Calculated properties

crystal & symmetry & case & method & remark & result \\
\hline
Fm-3m Cu(110) on P21/c La2SiO5(100) & - & - & r2SCAN+rVV10 & - & minimum distance across the interface d_min 2.13 angstrom; interface dipole 2.45 eV \\
trigonal CrAg2S2F & P-3m1 & - & r²SCAN & - & formation energy per atom -0.86 eV/atom \\
trigonal Ag2Cu3Ir & P-3m1 & - & OFR2 & - & DOS near E_F (about ±0.2 eV) 0.537 states/eV per atom \\
orthorhombic OsOCl2 & Immm & - & r2SCAN+rVV10 & - & volume per atom 18.2 Å³/atom \\
Rb3NiH6 & Fm-3m & - & MACE-MPA-0 (machine-learned potential) & without LO-TO splitting & top zone-centre optical mode 1484 cm-1 \\
monoclinic Hf6C5O & C2/m & - & r²SCAN & - & dip position in the reflection spectrum 600 nm; reflectivity at the bottom of the spectral dip 29 % \\
CaIn2O4 & Fd-3m & - & r²SCAN & - & D_calc 5.547 g/cm³; mean nearest-neighbour distance 2.203 angstrom; length of lattice vector a 9.280 angstrom; mean In-site bond distance (CN = 6) 2.198 angstrom \\
tetragonal Al3CuNiRu & P4mm & - & GGA-PBEsol & - & DOS near E_F (about ±0.2 eV) 0.384 states/eV per atom; Voigt–Reuss–Hill shear modulus 86.33 GPa; E_VRH 221.1 GPa; C11 250.6 GPa; C12 122.0 GPa; C13 135.2 GPa \\
monoclinic Bi2Ba3Se6 & C2/m & - & r2SCAN + SOC & - & SOC-induced valence-band spin splitting 0.00 meV; valence-band spin-splitting coefficient α 0.00 eV Å; conduction-band spin splitting 0.00 meV; conduction-band spin-splitting coefficient α 0.00 eV Å \\
orthorhombic Sn2CoO5 & Cmcm & - & r2SCAN+U & - & one-dimensional rms displacement of Co atoms at 298 K 0.073 angstrom; one-dimensional rms displacement of Sn atoms at 298 K 0.060 angstrom; one-dimensional rms displacement of O atoms at 298 K 0.087 angstrom \\
orthorhombic Pt2B & Pnnm & (100) surface, terminated by a half layer of B, with 2 Pt beneath & r²SCAN & - & workfunction 5.53 eV \\
CaAl4O7(110)/SrO(100) interface & - & - & r2SCAN+rVV10 & - & ideal work of separation (W_sep) 1.83 J m⁻²; minimum distance across the interface d_min 1.76 angstrom; interface dipole 1.40 eV \\
C10H12CdN4O4 & P-1 & - & r2SCAN+rVV10 & - & electron effective mass parallel to the layers 5.7 m_0; DOS effective mass m_d* of the conduction band 4.0 m_0; effective conduction band density of states (300 K) 2e+20 cm⁻³; ΔE to next CB 0.52 eV; m_h 38 m_0; hole effective mass parallel to the layers 29 m_0 \\
La5Ir2O12 & C2/m & (100) surface, ending in 2 La over 4 O & r²SCAN & - & surface energy per unit area 1.24 J m⁻² \\
cubic ordered Mg0.25Cd0.75O & P-43m & - & LDA & - & volume per atom 14.4 Å³/atom \\
trigonal Bi2PtNi & P-3m1 & - & r2SCAN+rVV10 & - & DOS near E_F (about ±0.2 eV) 0.526 states/eV per atom; average Fermi velocity 7.619 10⁵ m/s \\
α-AlF3 & R-3c & interstitial Ta & HSE & - & ZPL (e⁻ capture at q = +3) 5.80 eV; mean phonon energy ħω for electron capture at q = +3 41 meV \\
cubic CdSe & Fm-3m & +0.75% [001] uniaxial strain & WC & - & DOS near E_F (about ±0.2 eV) 0.330 states/eV per atom; average Fermi velocity 4.059 10⁵ m/s \\
Li3Al(BO3)2 & P-1 & - & r²SCAN & - & C44 49.3 GPa; C55 59.3 GPa; C66 50.3 GPa; C14 -7.4 GPa; C15 -4.5 GPa; C16 -7.6 GPa \\
monoclinic ScAs3Se4Te2 & Cm & - & MACE-MPA-0+D3(BJ) (machine-learned potential) & - & volume per atom 25.6 Å³/atom \\
monoclinic Zn2Ir3Sr2 & C2/m & - & r²SCAN & - & electric field gradient V_zz at Sr 7.68 ×10²¹ V/m²; (V_xx − V_yy)/V_zz at the Sr site 0.47; magnitude of the Sr quadrupole coupling constant 56.6 MHz; highest pure quadrupole resonance frequency of strontium 9.26 MHz; electric field gradient V_zz at Zn 5.59 ×10²¹ V/m²; (V_xx − V_yy)/V_zz at the Zn site 0.98 \\
trigonal NaAsTeO6 & P-31c & - & r²SCAN & - & volume per atom 12.4 Å³/atom \\
LiBaBiSe3 & P21/m & - & r2SCAN+rVV10 & - & distance to the convex hull 18 meV atom⁻¹; cohesive energy (E_coh) 3.76 eV/atom; D_calc 5.76 g/cm³; spin-orbit-corrected formation energy per atom -1.291 eV/atom \\
tetragonal In2Cu4MnMg & P4/mmm & - & r²SCAN & - & electric field gradient V_zz at Mg -0.16 ×10²¹ V/m²; (V_xx − V_yy)/V_zz at the Mg site 0.00; magnitude of the Mg quadrupole coupling constant 0.788 MHz; highest pure quadrupole resonance frequency of magnesium 0.236 MHz; electric field gradient V_zz at Mn 0.39 ×10²¹ V/m²; (V_xx − V_yy)/V_zz at the Mn site 0.00 \\